Al2PSb (Cm, no. 8) / PBEsol+D3 (remark: doubtful: it includes the strain energy of another functional's geometry) / formation energy -0.30 eV/atom
C7H8N2O4 (P-1, no. 2) / r²SCAN+rVV10 / electrons per atom (filled shells, C 2p) 2.5 / band centre from the valence band top (filled shells, C 2p) -5.08 eV / electrons per atom (filled shells, H 1s) 0.6 / band centre from the valence band top (filled shells, H 1s) -6.80 eV / electrons per atom (filled shells, O 2p) 4.7 / band centre from the valence band top (filled shells, O 2p) -3.14 eV
YTiSi (P4/nmm, no. 129) / r²SCAN / volume 20.6 Å³/atom
KRhGa2 (P4/nmm, no. 129) / r²SCAN+rVV10 / density 4.38 g/cm³ / energy above competing phases 201 meV/atom / cohesive energy 3.47 eV/atom / states at Fermi level 0.38 per eV per atom